Simulation summary

monoclinic trizinc bis(orthophosphate) (C2/c, No. 15); HSE; ΔH<sub>f</sub>: -2.05 eV per atom [experimental value: Zn3(PO4)2 (phase not stated): formation enthalpy -2892 kJ/mol, or -2.306 eV/atom (298 K)]
monoclinic C<sub>15</sub>H<sub>16</sub>N<sub>4</sub>O<sub>2</sub> (Cc, No. 9); HSE; calculated energy band gap: 4.58 eV
CsCl-type CdLa (Pm-3m, No. 221); r²SCAN; wavelength of the reflectance dip: 670 nm; R at the reflectance dip: 57 %
tetragonal calcium selenate (I-4, No. 82); r²SCAN; lowest Γ-point phonon frequency excluding acoustic modes (imaginary reported as negative): 49.44 cm⁻¹
rutile-type IrO<sub>2</sub>(100)/cubic GaN(110); r2SCAN+rVV10; closest atomic contact across the interface: 1.85 Å; dipole potential step across the interface: 1.01 eV
monoclinic BiNa<sub>2</sub>IO<sub>6</sub> (P2<sub>1</sub>/c, No. 14); r²SCAN; average Bader volume of Na: 8.2 Å3; average Bader volume of Bi: 17.5 Å3; average Bader volume of I: 8.5 Å3; average Bader volume of O: 14.7 Å3
orthorhombic yttrium monoaluminate (Pnma, No. 62), +1.2% uniaxial strain along [100]; r²SCAN; total (electronic + ionic) dielectric constant: 16.7 [experimental value: unstrained YAlO3 (Pnma): static permittivity 16 (298 K)]
triclinic Fe<sub>3</sub>Pb<sub>8</sub>F<sub>24</sub> (P-1, No. 2); r2SCAN+U; ΔH<sub>f</sub>: -2.61 eV per atom
rhombohedral U<sub>3</sub>CeK<sub>3</sub>Se<sub>8</sub> (R-3m, No. 166); r2SCAN+rVV10; 5d-projected local density of states at the Fermi level per eV per cerium atom: 0.095; 4f-projected local density of states at the Fermi level per eV per cerium atom: 0.50; 6d-projected local density of states at the Fermi level per eV per uranium atom: 0.11; 5f-projected local density of states at the Fermi level per eV per uranium atom: 1.09; 4p-projected local density of states at the Fermi level per eV per selenium atom: 0.061
cubic TiC(100)/hexagonal Ti(10-10); r2SCAN+rVV10; work of separation: 3.95 J m⁻²; closest atomic contact across the interface: 2.09 Å; work function of TiC minus that of Ti: 0.564 eV
hexagonal ordered InTe<sub>0.5</sub>Se<sub>0.5</sub> (P-6m2, No. 187); r2SCAN + spin-orbit coupling (remark: The undoped crystal's own electrons and holes change the coefficient by 10 μV/K or more up to 10¹⁸ per cm³ at 600 K and up to 10¹⁹ at 900 K, and the second set's often at heavier doping and lower temperature too. Those values, of which some even have their sign reversed, hang on the gap, and on giving electrons and holes the same relaxation time. r2SCAN usually makes a gap too narrow. HSE06 gives these bands a gap of 0.59 eV); thermopower of the undoped material at room temperature assuming DOS-proportional scattering: -527 μV/K; thermopower of the undoped material at 600 K assuming DOS-proportional scattering: -285 μV/K; thermopower of the undoped material at 900 K assuming DOS-proportional scattering: -198 μV/K
cubic Sr<sub>6</sub>SiO<sub>8</sub> (Fm-3m, No. 225); rigid-ion Morse (force field); longitudinal sound velocity v<sub>l</sub> (polycrystalline): 5.619 km/s; polycrystalline transverse sound velocity: 3.233 km/s; elastic Debye temperature θ<sub>D</sub>: 417.8 K
Rb3AcF7 (Cm); r²SCAN; Ac local moment: 0.06 μB
monoclinic TaCrMg<sub>2</sub>O<sub>6</sub> (P2<sub>1</sub>/m, No. 11); r2SCAN+U; ⟨q<sub>Bader</sub>⟩(Mg): 1.77 e; ⟨q<sub>Bader</sub>⟩(Cr): 1.89 e; ⟨q<sub>Bader</sub>⟩(Ta): 3.00 e; ⟨q<sub>Bader</sub>⟩(O): -1.40 e
monoclinic Zn<sub>4</sub>SeTe<sub>2</sub>S (Cm, No. 8), +1.6% uniaxial strain along [001]; Stillinger-Weber (force field); strain energy per atom: 1.669 meV per atom; uniaxial stress (tension positive): 1.323 GPa
tetragonal ordered Rb<sub>0.5</sub>Li<sub>0.5</sub>Cl (P4/nmm, No. 129), neutral chlorine interstitial, 32-atom cell; evGW0@r2SCAN; calculated energy separation between the highest filled and lowest empty states: 3.941 eV
orthorhombic Pt<sub>2</sub>YLa (Amm2, No. 38); MS-B86bl; mean density of states in a window of roughly ±0.2 eV centred on E<sub>F</sub>: 0.660 states/eV per atom; average Fermi velocity: 4.752 10⁵ m/s
hexagonal PtSb(10-10)/cubic MgTe<sub>2</sub>(110); r2SCAN+rVV10 (remark: this method failed a lab check: work of separation); work of separation: 0.786 J m⁻²
Ba2HfS2Se2 (I4/mmm), +1.2% biaxial strain in the (001) plane; GGA-PBEsol; calculated lowest direct bandgap: 0.530 eV
triclinic CaAsP<sub>2</sub> (P-1, No. 2); HSE; ΔH<sub>f</sub>: -0.64 eV per atom
orthorhombic EuB<sub>5</sub>O<sub>7</sub>F<sub>3</sub> (Cmc2<sub>1</sub>, No. 36); r²SCAN; net spin moment: 0.44 μB per atom
triclinic Mo<sub>10</sub>Ag<sub>6</sub>O<sub>33</sub> (P-1, No. 2), oxygen-site carbon, site 2i at 0.19 0.18 0.52; HSE; double donor level (+2/+1) above E<sub>v</sub>: 1.75 eV; double donor level (+2/+1) below E<sub>c</sub>: 1.37 eV
trigonal AlMn<sub>2</sub>Si<sub>2</sub> (P-3m1, No. 164); rMS-RPBEl (remark: not the ground state); atomic volume: 13.7 Å3/atom
trigonal BiSbSSe<sub>2</sub> (P3m1, No. 156), on the lattice of InSbSSe2; HSE06+D3(BJ); calculated energy band gap: 0.19 eV
monoclinic VTaC(100) surface (P2/m, No. 10); r²SCAN; vacuum work function: 4.81 eV
monoclinic SnAgAsSe<sub>3</sub> (P2<sub>1</sub>/m, No. 11); r2SCAN+rVV10; bulk-to-shear modulus ratio: 1.72; longitudinal sound velocity v<sub>L</sub>: 3.00 km/s; transverse sound velocity: 1.72 km/s; Debye sound velocity v<sub>D</sub>: 1.91 km/s; Debye temperature: 197 K; lower limit of lattice thermal conductivity: 0.43 W/m-K
M'-yttrium orthotantalate (P2/c, No. 13), -1% biaxial strain in the (100) plane; HSE06+BSE; binding energy E<sub>bind</sub> of the lowest momentum-direct exciton: 1.125 eV; refractive index at 589 nm including excitonic effects: 2.193
tetragonal Sn<sub>2</sub>Rh<sub>2</sub>Ca (P4/nmm, No. 129); r²SCAN; NN Rh–Sn separation: 2.59 Å; NN Ca–Sn separation: 3.38 Å
monoclinic SnSb<sub>3</sub>Te<sub>6</sub> (Cm, No. 8); r2SCAN+rVV10; Fermi-level density of states g(E<sub>F</sub>) in the presence of SOC: 0.32 per eV per atom
monoclinic Zr<sub>2</sub>TeSe<sub>3</sub>Cl<sub>4</sub> (Cm, No. 8); r2SCAN+D3(BJ); density: 4.401 g cm⁻³; mean nearest-neighbour distance: 2.498 Å; a-axis length: 6.503 Å; cell length b: 12.34 Å; unit-cell edge length c: 7.010 Å; cell angle beta (conventional cell): 112.5 deg
C2 Ga1 Ta1 Ti2 (P6₃/mmc, no. 194); r²SCAN; C<sub>abs</sub>/V of a small sphere in water (400–700 nm): 14 μm²/μm³; C<sub>abs</sub>/V of a small sphere in water (700–1350 nm): 4.5 μm²/μm³
monoclinic Pm<sub>2</sub>P<sub>3</sub>N<sub>7</sub> (C2/c, No. 15); r²SCAN; valence-band separation E<sub>v1</sub> − E<sub>v2</sub>: 0.09 eV